When C18H34N4NiO14 (space group P-1) is calculated with r2SCAN+rVV10 shifted to the HSE06 gap, the direct absorption edge (α = 1 μm⁻¹) is 4.53 eV, the calculated E_onset − E_g is 0.35 eV, the direct absorption edge (α = 10 μm⁻¹) is 4.58 eV, the coefficient of direct absorption for 589 nm light is 0.00 per μm and the ideal solar conversion efficiency of a 0.5 micron thick PV cell without phonon-assisted absorption is 0.0 %. When MnCaP4O12 (space group C2/c) is calculated with r2SCAN+U shifted to the HSE06 gap, the direct absorption edge (α = 1 μm⁻¹) is 6.46 eV, the calculated E_onset − E_g is 0.46 eV, the direct absorption edge (α = 10 μm⁻¹) is 8.38 eV, the coefficient of direct absorption for 589 nm light is 0.00 per μm and the ideal solar conversion efficiency of a 0.5 micron thick PV cell without phonon-assisted absorption is 0.0 %. When MoTl4F7 (space group C2/m) is calculated with r2SCAN+U shifted to the HSE06 gap, the direct absorption edge (α = 1 μm⁻¹) is 3.33 eV, the calculated E_onset − E_g is 0.42 eV, the direct absorption edge (α = 10 μm⁻¹) is 4.16 eV, the coefficient of direct absorption for 589 nm light is 0.00 per μm and the ideal solar conversion efficiency of a 0.5 micron thick PV cell without phonon-assisted absorption is 2.8 %. We ran r2SCAN shifted to the HSE06 gap on AuSbOS (space group P2_1) and found that its direct absorption edge (α = 1 μm⁻¹) is 2.79 eV, its calculated E_onset − E_g is 0.00 eV, its direct absorption edge (α = 10 μm⁻¹) is 3.38 eV, its coefficient of direct absorption for 589 nm light is 0.00 per μm and its ideal solar conversion efficiency of a 0.5 micron thick PV cell without phonon-assisted absorption is 7.0 %.